Simulation summary

* GeSiO4 (P2/c), (021) face: r2SCAN surface ionization energy 8.17 eV
* RhTaHf2 (P4/mmm): r2SCAN resistivity times mean free path along worst axis 25.1 ×10⁻¹⁶ Ω m²
* YAu3 (Fm-3m): r2SCAN permittivity at 633 nm (ε1) -16, permittivity at 633 nm (ε2) 5.9
* TiBiSbO6 (P312), 600 K: r2SCAN isochoric heat capacity 2.94 MJ/(m³ K)
* Cd3Tl2Te4 (P-4m2): DD-RSH-CAM with spin-orbit coupling computed excess of the least direct gap over the band gap by DD-RSH-CAM 0.16 eV
* Pt2Pd3Fe3 (Cmmm): r2SCAN mean Bader basin volume (Fe) 10.5 Å³, mean Bader basin volume (Pd) 15.2 Å³, mean Bader basin volume (Pt) 18.2 Å³
* Ru2MoZr3 (P4/mmm): HSE06 density of states within about 0.2 eV of the Fermi level 0.538 states/eV per atom, shear modulus (Hill average) 76.13 GPa, Young's modulus (Hill average) 201.0 GPa, elastic constant C11 314.6 GPa, elastic constant C12 147.2 GPa, elastic constant C13 103.1 GPa
* AlIn5P4Sb2 (P3m1): r2SCAN lattice constant a 4.270 Å, lattice constant c 21.08 Å, density 4.831 g/cm³, mean distance to the nearest neighbour 2.571 Å
* interface of AlGaSb (6.25% Al) with In0.25Al0.3125Ga0.4375Sb (substrate: InAs(001)): HSE06 with spin–orbit coupling electron barrier from the first layer into the second 0.194 eV, hole barrier from the first layer into the second 0.011 eV, computed first layer's gap 0.652 eV, computed second layer's gap 0.856 eV
* GaSe2 (P1): r2SCAN+rVV10 energy above hull 82 meV/atom, cohesive energy 3.31 eV/atom, density 5.08 g/cm³
* Pt2Na3KH4 (P-4m2): PET-OMAD-S (machine-learned potential) lowest optical phonon at the zone centre (negative if imaginary) 56.12 cm⁻¹
* Zn3Se2Te (C222): PBEsol hole mass (harmonic mean over directions) 0.205 m_e, shear modulus (Hill average) 26.88 GPa, Young's modulus (Hill average) 70.06 GPa, Poisson's ratio (Hill average) 0.303, longitudinal speed of sound in a polycrystal 4.149 km/s